HSE06 predicts that B2Te3O12 (space group R-3m, No. 166) has a unit-cell volume (hexagonal axes) of 813.4 Å³, a number of atoms in the cell of 51 and a volume per atom of 15.95 Å³.

r2SCAN gives filled skutterudite Co4SnSb12 a unit-cell volume of 763.0 Å³, a number of atoms in the cell of 34 and a volume per atom of 22.44 Å³.

MACE-MPA-0 (machine-learned potential) gives Ru2Pt5Ge2Si2 (space group P3m1, No. 156) a unit-cell volume of 173.0 Å³ and a number of formula units Z of 1.

MACE-MPA-0 (machine-learned potential) gives CsNaOsO4 (space group I-4) a unit-cell volume of 333.7 Å³ and a number of atoms in the cell of 14.

r2SCAN predicts that Cd3Te2S (space group P3m1, No. 156) has a unit-cell volume (Z = 1) of 190.6 Å³.

MACE-MPA-0 (machine-learned potential) gives Pb3ZrSn2O9 (space group Amm2, No. 38) a unit-cell volume (Z = 2) of 440.3 Å³.

LDA gives SnGeS3 (space group P2_1/c, No. 14) a unit-cell volume of 452.5 Å³, a number of atoms in the cell of 20 and a volume per atom of 22.62 Å³.

r²SCAN+rVV10 predicts that Sr2SnS3F2 (space group Pnma, No. 62) has a unit-cell volume of 660.8 Å³, a number of formula units Z of 4 and a volume per atom of 20.65 Å³.